First-principles data

formula, symmetry, functional, remark, result
amorphous As13Ge13Se74, -, r²SCAN with HSE06's shift, "a learned potential made the glass; this method failed a lab check: Tauc gap, between like materials", calculated optical band gap Eg from the Tauc plot 1.703 eV
Mg6InSn2, Immm, r²SCAN, "metallic, and in good metals electrons carry most of the heat", bulk-to-shear modulus ratio 2.99; speed of longitudinal sound waves 4.08 km/s; transverse elastic wave velocity vt 1.96 km/s; average sound speed v_avg 2.21 km/s; ΘD 231 K; minimum lattice thermal conductivity 0.55 W/(m·K)
Ba3Mg7Zn2, R-3m, r²SCAN, -, main component Vzz of the EFG tensor at Zn -1.57 ×10²¹ V/m²; asymmetry parameter η of the Zn EFG tensor 0.00; size of the Zn NMR quadrupolar coupling CQ 4.62 MHz; max. NQR freq. (Zn) 1.39 MHz
AgCuAl2Te4, I-42m, r²SCAN+rVV10, -, bulk modulus K 55 GPa
HfAu3, Pmmn, PBEsol + SOC, -, relative increase in electrical resistivity with temperature at 300 K 0.34 % per K; volume resistivity at 77 K 4.9 μΩ cm; 8 nm wire resistivity at 300 K along the best of three axes 27 μΩ cm; current-weighted MFP at 300 K 7.2 nm; Drude relaxation time at 300 K 11 fs; carrier thermal conductivity at 300 K according to the Wiedemann–Franz law 32 W/(m·K)
BaTa36Re10P4, P4/mmm, r²SCAN+rVV10, -, formation energy per atom -0.40 eV/atom
P4/mbm Nb3Si2(110) on Pm-3m SrTiO3(110), -, r²SCAN+rVV10 with HSE06 band edges, this method failed a lab check: a barrier's change between two metals on one substrate, barrier height ΦBn 0.09 eV; barrier height ΦBp 3.24 eV
Cu18Ga, R-3, r²SCAN, -, 400–700 nm absorption cross section per volume of a sphere in water in the small-particle limit 28 μm²/μm³; 700–1350 nm absorption cross section per volume of a sphere in water in the small-particle limit 0.91 μm²/μm³